crystal & symmetry & theory & remark & result \\
\hline
trigonal BaSrSiO4 & P-3m1, trigonal & r2SCAN & - & unit cell volume (14 atoms) 218.3 Å³ \\
tetragonal PaGeSe & I4/mmm, tetragonal & r2SCAN & - & unit cell volume 265.6 Å³; number of formula units Z 4; volume per atom 22.13 Å³ \\
cubic CrFeCoSi & F-43m, cubic & PBEsol & - & unit cell volume 172.6 Å³; number of formula units Z 4; volume per atom 10.79 Å³ \\
GaB3Sb3P & R3m & PBEsol & - & volume of the unit cell (hexagonal axes) 441.2 Å³; number of atoms in the cell 24 \\
tetragonal Pb4CdS5 & I4, tetragonal & PET-OMAD-S (machine-learned potential) & - & volume of the conventional unit cell (20 atoms) 491.4 Å³ \\
tetragonal Ra4Hf3TiO12 & P4/mmm, tetragonal & r2SCAN & - & volume of the conventional unit cell 292.0 Å³; number of formula units Z 1 \\
orthorhombic MnFeF4 & Cmmm, orthorhombic & PBEsol & - & volume of the unit cell 148.4 Å³; number of atoms in the cell 12 \\
cubic Cd3ZnO4 & Pm-3m, cubic & SevenNet-l3i5 (machine-learned potential) & - & volume of the conventional unit cell 103.9 Å³; number of formula units Z 1 \\
hcp Co & P63/mmc & HSE06 & doubtful: it relaxed to a cell whose proportions differ from the given one's by over 8% & unit-cell volume 24.02 Å³; number of atoms in the cell 2 \\
tetragonal AuInGa4Se8 & P-42m, tetragonal & PBEsol & - & volume of the unit cell 346.0 Å³; number of atoms in the cell 14 \\
hexagonal BaCaO2 & P6_3/mmc, hexagonal & r²SCAN+D3(BJ)-ATM & - & unit cell volume (8 atoms) 134.1 Å³ \\
Mn6GeSi & P4/mmm & r2SCAN & - & unit-cell volume 99.44 Å³; number of formula units Z 1 \\
hexagonal Rh2B3 & P6_3/mmc, hexagonal & r2SCAN & - & volume of the conventional unit cell (Z = 2) 97.48 Å³ \\
monoclinic ScGa2AlO6 & Cm, monoclinic & LDA & - & volume of the unit cell (Z = 2) 208.9 Å³ \\
monoclinic Ni3CuGe4 & Pm, monoclinic & r2SCAN & - & unit cell volume 110.6 Å³; number of formula units Z 1 \\
ScRhPtSn & I-4m2 & OFR2 & - & unit-cell volume 133.2 Å³; number of atoms in the cell 8; volume per atom 16.65 Å³ \\
tetragonal LaCu8Al4 & I4/mmm, tetragonal & r2SCAN & - & volume of the conventional unit cell 373.9 Å³; number of formula units Z 2 \\
CsLiCdSe2 & I-4m2 & TM & - & unit cell volume (10 atoms) 276.3 Å³; volume per atom 27.63 Å³ \\
monoclinic CsSbB2O6 & Cc, monoclinic & r²SCAN+rVV10 & - & unit cell volume 531.2 Å³; number of atoms in the cell 40 \\
rhombohedral YBiSc2(BO3)4 & R-3, rhombohedral & r2SCAN & - & cell volume (hexagonal axes) 669.6 Å³; number of formula units Z 3 \\
rhombohedral Mo3Co8Al & R3m, rhombohedral & PET-OMat-S (machine-learned potential) & - & cell volume V (hexagonal axes) 429.3 Å³; number of formula units Z 3 \\
tetragonal ScIrSi3 & I4mm, tetragonal & PBE & - & conventional cell volume (10 atoms) 165.5 Å³; volume per atom 16.55 Å³ \\
orthorhombic LiBaLuS3 & Cmcm, orthorhombic & r2SCAN & - & cell volume 549.4 Å³; number of atoms in the cell 24; volume per atom 22.89 Å³ \\
trigonal BeSe (beryllium selenide) & P-3m1, trigonal & GFN1-xTB (tight binding) & - & cell volume V 76.81 Å³; number of atoms in the cell 4 \\
Y2Mn5B4 & Fmmm & r2SCAN & - & volume of the conventional unit cell 554.8 Å³; number of atoms in the cell 44 \\
tetragonal Na2BiSb & P4/mmm, tetragonal & r²SCAN+rVV10 & - & unit cell volume 106.2 Å³; number of atoms in the cell 4 \\
orthorhombic Hf4CuBe2 & Cmmm, orthorhombic & r2SCAN & - & volume of the unit cell (Z = 2) 231.7 Å³ \\
rhombohedral PtZnOSe & R3m, rhombohedral & PET-OMat-S (machine-learned potential) & - & unit cell volume (hexagonal axes, 12 atoms) 189.0 Å³ \\
hexagonal Ca4PdCuZn2 & P-6m2, hexagonal & r²SCAN+D3(BJ) & - & volume of the conventional unit cell (Z = 1) 220.5 Å³ \\
hexagonal CaRh3Ge2 & P6/mmm, hexagonal & LDA & - & cell volume (Z = 1) 97.99 Å³; volume per atom 16.33 Å³ \\
orthorhombic CuReO4 (copper(I) perrhenate) & Cmcm, orthorhombic & r2SCAN & - & conventional cell volume (24 atoms) 327.6 Å³ \\
Cs2SF6 & Fm-3m & r2SCAN & - & unit cell volume (Z = 4) 730.1 Å³ \\